{"compound": "Mg2NbRh2", "space_group": "Cmmm", "method": "r2SCAN meta-GGA", "quadrupole coupling size (Nb) [MHz]": 7.14, "highest NQR line (Nb) [MHz]": 1.18, "field gradient Vzz (Rh) [×10²¹ V/m²]": 0.88, "field gradient's asymmetry (Rh)": 0.50}
{"compound": "Sc2AlCrS6", "space_group": "R3", "method": "r2SCAN meta-GGA", "quadrupole coupling size (Cr) [MHz]": 1.84, "highest NQR line (Cr) [MHz]": 0.919}
{"compound": "Zr2Ni2In", "space_group": "P42/mnm", "method": "r2SCAN meta-GGA", "quadrupole coupling size (In) [MHz]": 212, "highest NQR line (In) [MHz]": 35.3}
{"compound": "CaRu2Ga2C", "space_group": "P4/mmm", "method": "r2SCAN meta-GGA", "quadrupole coupling size (Ru) [MHz]": 63.7, "highest NQR line (Ru) [MHz]": 18.9, "field gradient Vzz (Ga) [×10²¹ V/m²]": -4.00, "field gradient's asymmetry (Ga)": 0.00, "quadrupole coupling size (Ga) [MHz]": 16.5, "highest NQR line (Ga) [MHz]": 8.27}
{"compound": "Am(NO3)(SO4)·3H2O", "space_group": "P21/m", "method": "r2SCAN+rVV10", "quadrupole coupling size (S) [MHz]": 0.978, "highest NQR line (S) [MHz]": 0.521}
{"compound": "LiMn2SbO6", "space_group": "R3", "method": "r2SCAN+U", "quadrupole coupling size (Sb) [MHz]": 42.9, "highest NQR line (Sb) [MHz]": 12.9}
{"compound": "CsSrHoCl6", "space_group": "P312", "method": "r2SCAN+rVV10", "quadrupole coupling size (Sr) [MHz]": 14.4, "highest NQR line (Sr) [MHz]": 2.40, "field gradient Vzz (Cl) [×10²¹ V/m²]": 3.09, "field gradient's asymmetry (Cl)": 0.60, "quadrupole coupling size (Cl) [MHz]": 6.11, "highest NQR line (Cl) [MHz]": 3.23}
{"compound": "CsTaWO6", "space_group": "Imma", "method": "r2SCAN meta-GGA", "quadrupole coupling size (Ta) [MHz]": 1164, "highest NQR line (Ta) [MHz]": 243, "field gradient Vzz (W) [×10²¹ V/m²]": 14.5, "field gradient's asymmetry (W)": 0.53}
{"compound": "Ca3Al2Si3O12", "space_group": "Ia-3d", "method": "r2SCAN meta-GGA", "quadrupole coupling size (O) [MHz]": 4.41, "highest NQR line (O) [MHz]": 1.29}
{"compound": "BaPdSb", "space_group": "I41md", "method": "r2SCAN+rVV10", "quadrupole coupling size (Pd) [MHz]": 157, "highest NQR line (Pd) [MHz]": 47.1, "field gradient Vzz (Sb) [×10²¹ V/m²]": -8.28, "field gradient's asymmetry (Sb)": 0.33, "quadrupole coupling size (Sb) [MHz]": 109, "highest NQR line (Sb) [MHz]": 31.9}
{"compound": "La2CuZn4Si3", "space_group": "P-4m2", "method": "r2SCAN meta-GGA", "quadrupole coupling size (Cu) [MHz]": 20.4, "highest NQR line (Cu) [MHz]": 10.2}
{"compound": "TiAuZn", "space_group": "P-6m2", "method": "r2SCAN meta-GGA", "quadrupole coupling size (Zn) [MHz]": 25.6, "highest NQR line (Zn) [MHz]": 7.67}
{"compound": "Ba3Pb(BO3)3", "space_group": "R-3", "method": "r2SCAN meta-GGA", "quadrupole coupling size (B) [MHz]": 2.54, "highest NQR line (B) [MHz]": 1.30}
{"compound": "BiGaTeO6", "space_group": "P312", "method": "r2SCAN meta-GGA", "quadrupole coupling size (Ga) [MHz]": 8.88, "highest NQR line (Ga) [MHz]": 4.44, "field gradient Vzz (Te) [×10²¹ V/m²]": 2.91, "field gradient's asymmetry (Te)": 0.00, "field gradient Vzz (O) [×10²¹ V/m²]": 9.94, "field gradient's asymmetry (O)": 0.95}
{"compound": "HfTa(PO4)3", "space_group": "R3c", "method": "r2SCAN meta-GGA", "quadrupole coupling size (Ta) [MHz]": 22.7, "highest NQR line (Ta) [MHz]": 4.86, "field gradient Vzz (P) [×10²¹ V/m²]": -2.28, "field gradient's asymmetry (P)": 0.34}
{"compound": "Sc2Co2Si", "space_group": "Immm", "method": "r2SCAN meta-GGA", "quadrupole coupling size (Co) [MHz]": 5.06, "highest NQR line (Co) [MHz]": 0.991, "field gradient Vzz (Si) [×10²¹ V/m²]": 3.63, "field gradient's asymmetry (Si)": 0.90}
{"compound": "ScHfIn6", "space_group": "P4/mmm", "method": "r2SCAN meta-GGA", "quadrupole coupling size (Hf) [MHz]": 282, "highest NQR line (Hf) [MHz]": 60.5}
{"compound": "CsK2SbS4", "space_group": "I-42m", "method": "r2SCAN+rVV10", "quadrupole coupling size (K) [MHz]": 5.00, "highest NQR line (K) [MHz]": 2.50, "field gradient Vzz (Sb) [×10²¹ V/m²]": 1.81, "field gradient's asymmetry (Sb)": 0.00, "quadrupole coupling size (Sb) [MHz]": 23.8, "highest NQR line (Sb) [MHz]": 7.13}
{"compound": "Hf3NbRu2", "space_group": "P4/mmm", "method": "r2SCAN meta-GGA", "quadrupole coupling size (Ru) [MHz]": 13.5, "highest NQR line (Ru) [MHz]": 4.06}
{"compound": "BiGaAl2O6", "space_group": "C2/c", "method": "r2SCAN meta-GGA", "quadrupole coupling size (Ga) [MHz]": 45.2, "highest NQR line (Ga) [MHz]": 24.1, "field gradient Vzz (Al) [×10²¹ V/m²]": -0.66, "field gradient's asymmetry (Al)": 0.42, "quadrupole coupling size (Al) [MHz]": 2.33, "highest NQR line (Al) [MHz]": 0.676}
{"compound": "ZnCoAs2O7", "space_group": "P21/c", "method": "r2SCAN+U", "quadrupole coupling size (Co) [MHz]": 86.2, "highest NQR line (Co) [MHz]": 17.6}
{"compound": "SrPd2Sn2", "space_group": "I4/mmm", "method": "r2SCAN meta-GGA", "quadrupole coupling size (Pd) [MHz]": 29.3, "highest NQR line (Pd) [MHz]": 8.80, "field gradient Vzz (Sn) [×10²¹ V/m²]": 9.92, "field gradient's asymmetry (Sn)": 0.00}
{"compound": "Ca2VPt4Ge3", "space_group": "P-4m2", "method": "r2SCAN meta-GGA", "quadrupole coupling size (V) [MHz]": 1.98, "highest NQR line (V) [MHz]": 0.383}
{"compound": "TiTa2Ru", "space_group": "I4/mmm", "method": "r2SCAN meta-GGA", "quadrupole coupling size (Ru) [MHz]": 49.2, "highest NQR line (Ru) [MHz]": 14.8}